{"compound": "BaSnS2", "space_group": "R-3m", "method": "r2SCAN+rVV10", "formation energy [eV per atom]": -1.38}
{"compound": "LaAuGe", "space_group": "P63mc", "method": "PBEsol", "formation energy [eV per atom]": -0.90}
{"compound": "rock-salt lithium chloride", "system": "-1.5% equibiaxial strain in (110)", "experiment": "unstrained LiCl (rock-salt, Fm-3m): band gap 9.5 eV (approximate)", "method": "PBEsol", "theoretical band gap [eV]": 6.41}
{"compound": "calcium carbodiimide", "space_group": "R-3m", "method": "optB88-vdW", "lowest optical phonon at the zone centre (negative if imaginary) [cm⁻¹]": 235.8}